Calculated properties

compound  space group  method  remark  result
orthorhombic RhScGe  Pnma, No. 62  r2SCAN meta-GGA  -  net magnetic moment 0.00 μB/formula unit
hexagonal MoNbIn4S4  P-6m2, No. 187  vdW-DF3-opt2  -  magnetic moment 0.00 μB per formula unit
cubic W4InSe8  F-43m, No. 216  r2SCAN meta-GGA  -  total magnetic moment 1.00 μB per formula unit
cubic Co4AlTi  F-43m, No. 216  rev-vdW-DF2  -  total magnetic moment 2.01 μB per formula unit
trigonal RuLi2Br6  P-31m, No. 162  DFT-LDA  other calculations of this phase find no net moment  magnetic moment per formula unit 1.93 μB
monoclinic Cl2·H2O  P2_1, No. 4  r2SCAN meta-GGA  -  total magnetic moment per formula unit 0.00 μB
hexagonal Sr10As6O26  P-6, No. 174  r2SCAN+rVV10  -  net magnetic moment 0.00 μB per formula unit
InS  P63/mmc  r2SCAN+rVV10  -  M_tot per f.u. 0.00 μB
triclinic CoK4Ge2O7  P-1, No. 2  r2SCAN meta-GGA  another spin order may be lower  net moment 3.00 μB/formula unit
cubic GaNiFeMn  F-43m, No. 216  DFT-LDA  -  total spin moment 4.02 μB/formula unit
monoclinic Zn4MgS5  P2_1, No. 4  r2SCAN meta-GGA  -  net moment per formula unit 0.00 μB
tetragonal CoSc2  I4/mcm, No. 140  GGA-PBE  -  total spin moment 0.00 μB/formula unit
orthorhombic Cu3Co  Pmmm, No. 47  GGA-PBE  another spin order may be lower  magnetic moment 1.50 μB/formula unit
cubic Cs2SiF6  Fm-3m, No. 225  r2SCAN meta-GGA  -  net moment 0.00 μB/formula unit
rhombohedral Zn16RhLa2  R3m, No. 160  r2SCAN meta-GGA  -  total spin moment 0.00 μB per formula unit
tetragonal Pd2Pt3Fe5  P4/mmm, No. 123  HSE06 hybrid DFT  another spin order may be lower  magnetic moment per formula unit 18.10 μB
trigonal GdYO3  P3m1, No. 156  HSE06 hybrid DFT  other calculations of this phase find no net moment  net moment per formula unit 7.0 μB
orthorhombic FeCo  Cmme, No. 67  GGA-PBEsol  another spin order may be lower  magnetic moment per formula unit 4.19 μB
monoclinic AlY2Te2I5  C2/m, No. 12  r2SCAN0  -  total spin moment 0.00 μB/formula unit
alpha-VIr  Cmmm  SCAN  -  M_tot per f.u. 0.00 μB
LuScMn2O6  P-3m1  r2SCAN meta-GGA  another spin order may be lower  net moment 8.0 μB/formula unit
orthorhombic Zn2SiO4  Imma, No. 74  r2SCAN meta-GGA  -  total spin moment 0.00 μB per formula unit
trigonal TiMnCu2O6  P-3m1, No. 164  r2SCAN+U  the magnetic order is undecided  total magnetic moment 1.85 μB/formula unit
Cs4Be3As2S2  Cccm  HSEsol  -  net magnetic moment 0.00 μB/formula unit
La3AlO6  Cmc21  r2SCAN meta-GGA  -  magnetic moment 0.00 μB per formula unit
MgReF6  R-3  r2SCAN meta-GGA  the magnetic order is undecided  net magnetic moment 3.00 μB/formula unit
cubic YP  F-43m, No. 216  HSE06 hybrid DFT  -  total magnetic moment 0.00 μB/formula unit
orthorhombic Cd3Te2S  Cmc2_1, No. 36  r2SCAN+rVV10  -  net moment 0.00 μB/formula unit
monoclinic ZnPt8Mn2  C2/m, No. 12  r2SCAN meta-GGA  -  total spin moment per formula unit 0.00 μB
Cs2RbCoO6  Fm-3m  r2SCAN+SOC  another spin order may be lower  net magnetic moment 6.00 μB/formula unit
orthorhombic MnNiLiO4  Imma, No. 74  r2SCAN meta-GGA  -  magnetic moment 1.00 μB per formula unit
orthorhombic NpCrMn2O8  Cmm2, No. 35  r2SCAN+U  -  net moment 0.00 μB/formula unit